crystal; symmetry; case; method; remark; result
NaSrBi; -; (10-10) thin film, around 7 Å in thickness, indices relative to the ordered structure's axes; HISS+SOC; -; electron affinity 2.79 eV
Sr4LaMn5O13; Pm; -; DFT-HSE06; -; calculated band gap 2.63 eV
CaOsF6; R-3m; -; DFT-HSE06; doubtful; calculated band gap 2.14 eV
ZrOsSi; Pnma; -; DFT-r2SCAN; -; "electrons per atom (filled shells, Zr 4d) 3.0; band centre from the Fermi level (filled shells, Zr 4d) -2.56 eV; electrons per atom (filled shells, Os 5d) 7.1; band centre from the Fermi level (filled shells, Os 5d) -2.78 eV; electrons per atom (filled shells, Si 3p) 2.9; band centre from the Fermi level (filled shells, Si 3p) -3.83 eV"